DFT results

crystal; space group; theory; remark; energy relative to the C222 ordering with 100% unlike pairs [meV atom⁻¹]
Rb₂Li₂ZrS₄; P1; DFT-r2SCAN; doubtful: it includes the strain energy of another functional's geometry; 110.1